Calculated properties

Q: What does hybrid DFT (HSE06) give for Si at the Ga position in triclinic ordered In$_{0.5}$Ga$_{1.5}$O$_{3}$ (P$\bar{1}$, triclinic) (site 2i at 0.11 0.17 0.71) (remark: further charges may be stable)?
A: The transition level above valence band (+1/0) is 3.73 eV and the transition level below conduction band (+1/0) is 0.03 eV.

Q: What does hybrid DFT (HSE06) give for an Y monovacancy in orthorhombic Y$_{4}$GeO$_{8}$ (Pnma, orthorhombic) (site 4c at 0.22 0.25 0.03)?
A: The transition level above valence band (+1/0) is 0.76 eV and the transition level below conduction band (+1/0) is 4.25 eV.

Task: estimate the r2SCAN with HSE06 band edges result for Fe at the Hf position in ferroelectric orthorhombic HfO$_{2}$.
Answer: transition level above valence band (+1/0) 1.12 eV, transition level below conduction band (+1/0) 4.97 eV, transition level above valence band (0/-1) 1.30 eV, transition level below conduction band (0/-1) 4.79 eV, transition level above valence band (-1/-2) 3.60 eV and transition level below conduction band (-1/-2) 2.48 eV

Q: What does DD-RSH-CAM give for a S-on-In antisite defect in tetragonal InPS$_{4}$ (I$\bar{4}$, tetragonal)?
A: The transition level above valence band (0/-1) is 1.44 eV and the transition level below conduction band (0/-1) is 2.73 eV.

Task: estimate the r2SCAN+rVV10 with HSE06 band edges result for interstitial Se in rhombohedral ordered GeTe$_{0.5}$Se$_{0.5}$ (R3m, rhombohedral) (remark: further charges may be stable).
Answer: transition level above valence band (0/-1) 0.01 eV, transition level below conduction band (0/-1) 0.44 eV, transition level above valence band (-1/-2) 0.04 eV and transition level below conduction band (-1/-2) 0.41 eV

Q: What does r2SCAN+rVV10 with HSE06 band edges give for interstitial Zr in tetragonal ZrOTe (P4/nmm, tetragonal) (remark: further charges may be stable)?
A: The transition level above valence band (+3/+2) is 0.49 eV and the transition level below conduction band (+3/+2) is 0.80 eV.

Q: What does hybrid DFT (HSE06) give for interstitial Ag in orthorhombic AlAgO$_{2}$?
A: The transition level above valence band (+1/0) is 2.32 eV and the transition level below conduction band (+1/0) is 0.07 eV.

Task: estimate the hybrid DFT (HSE06) result for Li at the Mg position in orthorhombic CuMgP (Pnma, orthorhombic).
Answer: transition level above valence band (0/-1) 0.01 eV and transition level below conduction band (0/-1) 0.48 eV

Q: What does DD-RSH-CAM give for Si at the B position in triclinic Pb$_{6}$B$_{10}$O$_{21}$ (P$\bar{1}$, triclinic) (site 2i at 0.44 0.57 0.8)?
A: The transition level above valence band (+1/0) is 4.47 eV, the transition level below conduction band (+1/0) is 1.05 eV, the transition level above valence band (0/-1) is 4.59 eV and the transition level below conduction band (0/-1) is 0.93 eV.

Task: estimate the r2SCAN+rVV10 with HSE06 band edges result for O at the Br position in trigonal YCaLiBr$_{6}$ (P$\bar{3}$1c, trigonal).
Answer: transition level above valence band (0/-1) 1.33 eV and transition level below conduction band (0/-1) 3.89 eV

Task: estimate the hybrid DFT (HSE06) result for a Be monovacancy in orthorhombic BeSiAsP (I2$_{1}$2$_{1}$2$_{1}$, orthorhombic) (remark: further charges may be stable).
Answer: transition level above valence band (+2/0) 0.01 eV, transition level below conduction band (+2/0) 1.52 eV, transition level above valence band (0/-1) 0.58 eV, transition level below conduction band (0/-1) 0.95 eV, transition level above valence band (-1/-2) 0.94 eV and transition level below conduction band (-1/-2) 0.59 eV

Q: What does hybrid DFT (HSE06) give for a S monovacancy in hexagonal ZnCaOS (P6$_{3}$mc, hexagonal)?
A: The transition level above valence band (+2/0) is 1.69 eV, the transition level below conduction band (+2/0) is 2.35 eV, the transition level above valence band (0/-1) is 3.62 eV, the transition level below conduction band (0/-1) is 0.42 eV, the transition level above valence band (-1/-2) is 4.03 eV and the transition level below conduction band (-1/-2) is 0.01 eV.